DFT results

r²SCAN run on trigonal VAl5Lu3O14 (No. 150) (remark: another spin order may be lower) finished: net moment per formula unit = 0.99 μB
r²SCAN run on monoclinic Pt2Ru3Ti3 (No. 10) finished: net moment per formula unit = 0.00 μB
r²SCAN run on hexagonal SnNb3CsSb4 (No. 191) finished: net moment per formula unit = 0.00 μB
r²SCAN+rVV10 run on hexagonal Cr2SiBi (No. 187) finished: net moment per formula unit = 0.00 μB
r²SCAN+U run on orthorhombic CrTl2Br4 (No. 64) finished: net moment per formula unit = 4.00 μB
r²SCAN+rVV10 run on monoclinic GaRhY2 (No. 11) finished: net moment per formula unit = 0.00 μB
r²SCAN+U+rVV10 run on cubic PdMnRb2Br6 (No. 225) finished: net moment per formula unit = 3.0 μB
r²SCAN run on orthorhombic ReVSc (No. 74) finished: net moment per formula unit = 0.00 μB
PBE+U run on orthorhombic NiFeCdO4 (No. 63) (remark: another spin order may be lower) finished: net moment per formula unit = 2.00 μB
optB86b-vdW run on skippenite (Bi2TeSe2) finished: net moment per formula unit = 0.00 μB
r²SCAN+U run on monoclinic NiSr3O5 (No. 12) (remark: the magnetic order is undecided) finished: net moment per formula unit = 0.00 μB
r²SCAN+rVV10 run on In2SiF6 (P-3m1) finished: net moment per formula unit = 0.00 μB
r²SCAN+rVV10 run on cubic CoCs4H6 (No. 229) finished: net moment per formula unit = 0.00 μB
r²SCAN run on Hf3PtC2 (C2/m) finished: net moment per formula unit = 0.00 μB
r²SCAN run on tetragonal RuTa2 (No. 139) finished: net moment per formula unit = 0.20 μB
r²SCAN run on orthorhombic Al5Ni3La2 (No. 72) finished: net moment per formula unit = 0.16 μB